Calculated properties

When Egyptian blue (CaCuSi4O10) is calculated with r2SCAN+U, the paramagnetic Curie temperature θp is -0.090 K.